Simulation summary

1. Hf3NiCu2Al3 (space group No. 189): DFT-r2SCAN unscreened plasma energy of free electrons 2.70 eV, least unscreened plasma energy over polarisations 1.85 eV, lowest plasmon 16.19 eV, sunlight absorbed by an opaque piece 44 %, daylight through a 10 nm film 22 %, width of hyperbolic range 0.00 eV
2. Mo3Sb7 (space group Im-3m): DFT-r2SCAN unscreened plasma energy of free electrons 2.32 eV, sunlight absorbed by an opaque piece 52 %, daylight through a 10 nm film 15 %, mean interband ε2 from 800 to 2500 nm 9.1
3. LaZn7Al5 (space group Imm2): DFT-r2SCAN unscreened plasma energy of free electrons 5.63 eV, least unscreened plasma energy over polarisations 4.99 eV, lowest plasmon 13.21 eV, plasmonic quality −ε1/ε2 at 633 nm 0.74, sunlight absorbed by an opaque piece 24 %, daylight through a 10 nm film 12 %
4. Y2ScAl2 (space group Immm): DFT-r2SCAN unscreened plasma energy of free electrons 2.42 eV, least unscreened plasma energy over polarisations 1.86 eV, lowest plasmon 13.09 eV, plasmonic quality −ε1/ε2 at 633 nm 0.37, sunlight absorbed by an opaque piece 44 %, daylight through a 10 nm film 38 %
5. Sr3Pt4Si2 (space group No. 12): DFT-r2SCAN unscreened plasma energy of free electrons 3.21 eV, least unscreened plasma energy over polarisations 1.19 eV, lowest plasmon 13.32 eV, plasmonic quality −ε1/ε2 at 633 nm 0.02, sunlight absorbed by an opaque piece 47 %, daylight through a 10 nm film 40 %
6. HfTa4Nb3 (space group No. 123): DFT-r2SCAN unscreened plasma energy of free electrons 7.29 eV, least unscreened plasma energy over polarisations 6.85 eV, lowest plasmon 13.56 eV, plasmonic quality −ε1/ε2 at 633 nm 0.64, sunlight absorbed by an opaque piece 32 %, daylight through a 10 nm film 39 %
7. Y4Ir4Ga (space group No. 12): DFT-r2SCAN unscreened plasma energy of free electrons 2.81 eV, least unscreened plasma energy over polarisations 2.02 eV, lowest plasmon 12.75 eV, plasmonic quality −ε1/ε2 at 633 nm 0.03, sunlight absorbed by an opaque piece 44 %, daylight through a 10 nm film 26 %
8. Nd2Rh2In (space group No. 127): DFT-r2SCAN unscreened plasma energy of free electrons 3.18 eV, least unscreened plasma energy over polarisations 2.63 eV, lowest plasmon 12.64 eV, plasmonic quality −ε1/ε2 at 633 nm 0.24, sunlight absorbed by an opaque piece 38 %, daylight through a 10 nm film 22 %
9. CaAg7Ga5 (space group Imm2): DFT-r2SCAN unscreened plasma energy of free electrons 4.86 eV, least unscreened plasma energy over polarisations 3.70 eV, lowest plasmon 10.70 eV, plasmonic quality −ε1/ε2 at 633 nm 0.84, sunlight absorbed by an opaque piece 25 %, daylight through a 10 nm film 21 %
10. MgNi9Ge2 (space group No. 123): DFT-r2SCAN unscreened plasma energy of free electrons 2.85 eV, least unscreened plasma energy over polarisations 2.54 eV, lowest plasmon 17.51 eV, plasmonic quality −ε1/ε2 at 633 nm 0.44, sunlight absorbed by an opaque piece 33 %, daylight through a 10 nm film 19 %
11. Hf4PtN2 (space group No. 63): DFT-r2SCAN unscreened plasma energy of free electrons 3.69 eV, least unscreened plasma energy over polarisations 2.26 eV, lowest plasmon 16.75 eV, sunlight absorbed by an opaque piece 46 %, daylight through a 10 nm film 33 %, width of hyperbolic range 0.11 eV
12. LaCu2GaAl (space group No. 119): DFT-r2SCAN unscreened plasma energy of free electrons 5.25 eV, least unscreened plasma energy over polarisations 4.15 eV, lowest plasmon 13.26 eV, plasmonic quality −ε1/ε2 at 633 nm 0.24, sunlight absorbed by an opaque piece 38 %, daylight through a 10 nm film 30 %
13. SrPtSn4 (space group Cmcm): DFT-r2SCAN unscreened plasma energy of free electrons 4.49 eV, least unscreened plasma energy over polarisations 4.11 eV, lowest plasmon 13.49 eV, plasmonic quality −ε1/ε2 at 633 nm 0.51, sunlight absorbed by an opaque piece 32 %, daylight through a 10 nm film 21 %
14. CeRu3B2 (space group No. 191): DFT-r2SCAN unscreened plasma energy of free electrons 3.91 eV, least unscreened plasma energy over polarisations 3.22 eV, lowest plasmon 12.71 eV, sunlight absorbed by an opaque piece 41 %, daylight through a 10 nm film 18 %, width of hyperbolic range 0.00 eV
15. TaNiPtCu (space group No. 119): DFT-r2SCAN unscreened plasma energy of free electrons 2.37 eV, least unscreened plasma energy over polarisations 1.55 eV, lowest plasmon 14.94 eV, sunlight absorbed by an opaque piece 46 %, daylight through a 10 nm film 16 %, width of hyperbolic range 0.00 eV
16. HfNb8B12 (space group No. 71): DFT-r2SCAN unscreened plasma energy of free electrons 4.64 eV, least unscreened plasma energy over polarisations 3.98 eV, lowest plasmon 22.59 eV, sunlight absorbed by an opaque piece 41 %, daylight through a 10 nm film 23 %, width of hyperbolic range 0.00 eV
17. Zr3Rh2Au (space group No. 123): DFT-r2SCAN unscreened plasma energy of free electrons 5.15 eV, least unscreened plasma energy over polarisations 2.86 eV, lowest plasmon 12.20 eV, plasmonic quality −ε1/ε2 at 633 nm 0.81, sunlight absorbed by an opaque piece 36 %, daylight through a 10 nm film 47 %
18. PrRe2 (space group P63/mmc): DFT-r2SCAN unscreened plasma energy of free electrons 3.62 eV, lowest plasmon 15.38 eV, plasmonic quality −ε1/ε2 at 633 nm 0.16, sunlight absorbed by an opaque piece 34 %, daylight through a 10 nm film 15 %, width of hyperbolic range 0.00 eV
19. Y4MgPdZn2 (space group No. 166): DFT-r2SCAN unscreened plasma energy of free electrons 3.31 eV, least unscreened plasma energy over polarisations 3.12 eV, lowest plasmon 12.07 eV, sunlight absorbed by an opaque piece 44 %, daylight through a 10 nm film 31 %, width of hyperbolic range 0.00 eV
20. Ac3Pt4Si2 (space group No. 12): DFT-r2SCAN unscreened plasma energy of free electrons 3.22 eV, least unscreened plasma energy over polarisations 2.24 eV, lowest plasmon 12.60 eV, plasmonic quality −ε1/ε2 at 633 nm 0.47, sunlight absorbed by an opaque piece 43 %, daylight through a 10 nm film 36 %
21. NaCl-type scandium monoxide: DFT-r2SCAN unscreened plasma energy of free electrons 7.74 eV, lowest plasmon 4.16 eV, width of clear window above plasmon 2.75 eV, plasmonic quality −ε1/ε2 at 633 nm 6.4, sunlight absorbed by an opaque piece 9 %, daylight through a 10 nm film 67 %
22. Hf3Zr3RhBi2 (space group P-62m): DFT-r2SCAN unscreened plasma energy of free electrons 3.29 eV, least unscreened plasma energy over polarisations 1.78 eV, lowest plasmon 16.64 eV, sunlight absorbed by an opaque piece 45 %, daylight through a 10 nm film 23 %, width of hyperbolic range 0.00 eV
23. SrSnP (space group No. 129): r2SCAN+rVV10 unscreened plasma energy of free electrons 4.15 eV, least unscreened plasma energy over polarisations 1.83 eV, lowest plasmon 12.67 eV, sunlight absorbed by an opaque piece 55 %, daylight through a 10 nm film 42 %, width of hyperbolic range 0.57 eV
24. MoRh4Ir (space group Cmmm): DFT-r2SCAN unscreened plasma energy of free electrons 5.60 eV, least unscreened plasma energy over polarisations 4.79 eV, lowest plasmon 9.65 eV, plasmonic quality −ε1/ε2 at 633 nm 0.53, sunlight absorbed by an opaque piece 24 %, daylight through a 10 nm film 8 %